formula & space group & method & remark & result \\
\hline
Ra4Sn & P4/nbm & r²SCAN & - & density 5.41 g/cm3; cohesive energy per atom 2.07 eV atom⁻¹ \\
Sm4Cd3 & No. 139 & r²SCAN & - & volume 28.4 Å3/atom \\
Lu2O2Se & P63/mmc & r2SCAN+rVV10 & - & ΔH_f -3.41 eV atom⁻¹ \\
Na2LaAcSe4 & No. 10 & r2SCAN+rVV10 & - & lanthanum electric field gradient (V_zz) 3.15 ×10²¹ V/m²; η of the EFG at La 0.17; magnitude of e²qQ/h at the La site 15.7 MHz; maximum lanthanum nuclear quadrupole resonance (NQR) frequency 3.35 MHz; actinium electric field gradient (V_zz) 8.86 ×10²¹ V/m²; η of the EFG at Ac 0.30 \\
lutetium metaphosphate (LuP3O9) & No. 9 & r²SCAN & - & Pugh's ductility index (B/G) 1.23; longitudinal speed of sound 4.70 km s⁻¹; transverse elastic wave velocity v_t 2.94 km s⁻¹; Debye sound velocity v_D 3.24 km s⁻¹; θ_Debye 397 K; κ_L,min 1.0 W m-1 K-1 \\
Bi(01-12)/ZrSe3 monolayer junction & - & r2SCAN+rVV10 & the sheet didn't stay whole & unrelaxed separation energy per unit area 0.554 J m-2; interface distance d 3.42 Å; WF of the contact 4.19 eV \\
Nb4B3C2 & No. 63 & r²SCAN & - & ρλ figure of merit along the worst transport axis 69.1 ×10⁻¹⁶ Ω m² \\
Sc11Pd4Zn9 & No. 65 & r²SCAN & - & orbital-resolved DOS at E_F for Sc 3d (eV⁻¹ per Sc atom) 0.95; orbital-resolved DOS at E_F for Pd 4d (eV⁻¹ per Pd atom) 0.11; orbital-resolved DOS at E_F for Zn 3d (eV⁻¹ per Zn atom) 0.015 \\